Computed values

Crystal, Symmetry, Method, Result
Cu3AsS4, P-43m, AM05, conventional cell volume (Z = 1) 143.7 Å³
Bi2MnTe4, R-3m, vdW-DF-cx, conventional cell volume (hexagonal axes) 646.8 Å³; number of atoms in the cell 21
HfCoV2Ge2, I4mm, DFT-PBEsol, conventional cell volume 176.8 Å³; number of atoms in the cell 12
Ba2Hf3O8, Cmmm, DFT-PBE, conventional cell volume (26 atoms) 379.3 Å³; volume per atom 14.59 Å³
CdZnGe2O6, C2/c, DFT-PBEsol, conventional cell volume 522.9 Å³; number of atoms in the cell 40
La3GdO, P4/mmm, DFT (r2SCAN), conventional cell volume 137.8 Å³; number of atoms in the cell 5; volume per atom 27.55 Å³
AuSn2Se4, R-3m, r2SCAN+rVV10, "conventional cell volume (hexagonal axes, Z = 3) 566.8 Å³"
TiW2O7, Cmmm, r2SCAN+U+rVV10, conventional cell volume (20 atoms) 251.6 Å³; volume per atom 12.58 Å³
AgCu3In2, P3m1, DFT (r2SCAN), conventional cell volume (6 atoms) 99.38 Å³
Ba3HfZr2O9, P4/mmm, MACE-MPA-0 (machine-learned potential), conventional cell volume 228.6 Å³; number of atoms in the cell 15
Ba2TmBiO6, R-3, DFT (r2SCAN), conventional cell volume (hexagonal axes) 466.2 Å³; number of formula units Z 3
CuB2C8N8, C2/m, rVV10, conventional cell volume 569.0 Å³; number of formula units Z 2
ScPt3B, Cmm2, DFT-PBEsol, conventional cell volume (Z = 4) 290.0 Å³
CoWP, Pnma, DFT-PBEsol, conventional cell volume (12 atoms) 142.0 Å³; volume per atom 11.83 Å³
In4GaAs5, I-4, hybrid DFT (HSE06), conventional cell volume 545.2 Å³; number of formula units Z 2
Na3AsS4, P-421c, DFT-PBEsol, conventional cell volume 343.7 Å³; number of formula units Z 2
NbMoO2Br4, C2/c, r2SCAN+U+rVV10, conventional cell volume 849.3 Å³; number of atoms in the cell 32; volume per atom 26.54 Å³
Ti4O5, I4/m, GFN1-xTB (tight binding), conventional cell volume (Z = 2) 179.2 Å³; volume per atom 9.953 Å³
Na4CaP2, R-3m, DFT (r2SCAN), conventional cell volume (hexagonal axes) 470.8 Å³; number of formula units Z 3
Ca3RuCu2, P2_1/m, DFT (r2SCAN), conventional cell volume 285.8 Å³; number of formula units Z 2
Sc6TaNbO2, Fm-3m, hybrid DFT (HSE06), conventional cell volume 695.6 Å³; number of atoms in the cell 40; volume per atom 17.39 Å³
Ca2CdO3, Immm, MACE-MPA-0 (machine-learned potential), conventional cell volume (Z = 2) 178.7 Å³; volume per atom 14.89 Å³
Ag3LuBr6, R3, DFT (r2SCAN), conventional cell volume (hexagonal axes) 847.4 Å³; number of atoms in the cell 30
Li3NdSb2, P-3m1, r2SCAN+rVV10, conventional cell volume (6 atoms) 133.2 Å³
L12 AgPt3, Pm-3m, DFT (LDA), conventional cell volume (4 atoms) 59.62 Å³
LuGa2AlO6, Cm, SevenNet-l3i5 (machine-learned potential), conventional cell volume (Z = 2) 235.8 Å³
ScAgSn2, P4/mmm, DFT (r2SCAN), conventional cell volume 86.36 Å³; number of formula units Z 1
Ac5W2O12, P1, r2SCAN+U, conventional cell volume (Z = 1) 323.0 Å³
ZrTa2, Fd-3m, MACE-MPA-0 (machine-learned potential), conventional cell volume (24 atoms) 486.8 Å³
Pb5SnBr12, C2/m, r2SCAN+rVV10, conventional cell volume 1256 Å³; number of atoms in the cell 36
V2Ru2Co3Pt, Fmmm, DFT-PBEsol, conventional cell volume 387.0 Å³; number of formula units Z 4
Sc2Zr2Se3S3, Pm, MACE-MPA-0 (machine-learned potential), conventional cell volume 230.7 Å³; number of atoms in the cell 10